Computed values

Compound & Symmetry & Functional & Theoretical density [g/cm³] & Signed distance to the hull of all other phases (positive above) [meV atom⁻¹] & Atomisation energy per atom [eV/atom] \\
\hline
NaCrTiO4 & Pmma & r2SCAN & 3.72 & 43 & 5.65 \\